Simulation summary

- RbAgSe (space group P4/nmm): PBEsol unit-cell volume (Z = 2) 162.3 Å³
- Cu17S8 (space group P-1): r2SCAN unit cell volume (Z = 1) 385.2 Å³, volume per atom 15.41 Å³
- AuGaS₂ (space group I-42d): rev-vdW-DF2 conventional cell volume (16 atoms) 345.7 Å³, volume per atom 21.60 Å³
- LiGe₂N₃ (space group Cmc2₁): r2SCAN volume of the conventional unit cell 264.5 Å³, number of formula units Z 4, volume per atom 11.02 Å³